Simulation summary

formula & symmetry & case & functional & remark & result \\
\hline
Cr$_3$Ge/Ge(111) interface & - & - & r2SCAN with HSE06 band edges & - & Schottky barrier to the conduction band 0.614 eV; Schottky barrier to the valence band 0.0389 eV \\
Mg$_9$Sb$_4$As$_2$ & No. 12 & (401) surface & r2SCAN+rVV10 & - & surface energy σ 0.61 J/m² \\
WSiC$_2$ & No. 160 & - & r2SCAN-L & doubtful: it includes the strain energy of another functional's geometry & heat of formation 0.26 eV per atom \\
AlAuPdTi & No. 216 & - & r²SCAN & - & elastic stiffness C11 172 GPa; elastic stiffness C12 161 GPa; elastic stiffness C44 64.5 GPa \\
La2Pd6Au & P-3m1 & - & r²SCAN & - & real permittivity ε′ at 633 nm 0.61; Im(ε) at 633 nm 22 \\
ScInB$_2$O$_6$ & No. 148 & (10$\bar{1}$7) surface, terminated by a half layer of InO$_2$ over BO & r²SCAN & - & surface energy σ 1.19 J/m² \\
V$_2$LiO$_5$ & No. 31 & - & r2SCAN+U & - & total magnetic moment per atom 0.00 μB per atom \\
Rh$_2$HfY$_2$ & No. 127 & - & r²SCAN & - & worst-axis resistivity scaling figure of merit ρ$_0$ × λ 25.8 ×10⁻¹⁶ Ω m² \\
AsTeS$_2$ & No. 1 & - & HSE06 with spin–orbit coupling & - & intrinsic thermopower along the most conductive direction at 900 K -328 μV/K; undoped Seebeck coefficient along the second-best conducting direction at 900 K -309 μV/K \\
ilmenite-type magnesium metastannate & No. 148 & (01$\bar{1}$2) surface, terminated by 2 O over MgSn, from the bulk band edges & r²SCAN & - & surface ionisation energy 6.95 eV \\
Sc4RuAl3 & P4/mmm & - & r²SCAN & - & Sc 3d PDOS per atom integrated over occupied states 1.9; occupied Sc 3d band centre relative to E$_F$ -1.85 eV; Ru 4d PDOS per atom integrated over occupied states 7.4; occupied Ru 4d band centre relative to E$_F$ -2.16 eV; Al 3p PDOS per atom integrated over occupied states 2.4; occupied Al 3p band centre relative to E$_F$ -2.50 eV \\
Sn$_4$Au$_3$CuBa$_2$ & No. 115 & - & r²SCAN & - & interband part of Im ε(ω) at a photon energy of 3 eV 12; interband part of Im ε(ω) at a photon energy of 5 eV 6.0 \\
ordered Ga$_{0.75}$Al$_{0.25}$P$_{0.25}$As$_{0.75}$ & No. 38 & +1.5% biaxial strain in the (001) plane & MS-B86bl & - & energy difference ΔE with respect to the unstrained lattice 4.351 meV atom⁻¹; mean in-plane normal stress in the tension-positive convention 1.940 GPa \\
Sn$_4$GaIn$_4$ & No. 10 & - & r²SCAN & - & unscreened intraband plasma energy 7.72 eV; lowest bare plasma energy over all polarisations 7.40 eV; lowest plasmon energy ħω_pl 12.56 eV; −ε$_1$/ε$_2$ at 633 nm 1.4; percentage of solar radiation absorbed by an opaque slab 13 %; luminous transmittance T$_{lum}$ for a 10 nm thin film 12 % \\
CoMoTi$_2$ & No. 225 & - & r²SCAN & - & volume scaling exponent of the magnetic moment 29.1; K 169 GPa \\
Ni2O3 & Ia-3 & - & HSE06 & doubtful: the run may have ended in a false, metastable or unconverged electronic or spin state & computed VBM–CBM gap 0.00 eV \\